Calculated properties

Crystal; Symmetry; Case; Theory; Result
RbAu5; P6/mmm; -; r²SCAN; "plasma energy 5.13 eV; √⟨v_F²⟩ 9.67 ×10⁵ m/s; electrical resistivity times electron MFP 19.1 ×10⁻¹⁶ Ω m²; plasma frequency along the direction where it is lowest 4.58 eV; largest intraband plasma frequency 6.08 eV; ρλ product along the best axis 14.4 ×10⁻¹⁶ Ω m²"
MgIr3; Imm2; at 6 GPa; r²SCAN; lowest zone-center optical phonon frequency (negative if imaginary) 123.2 cm^-1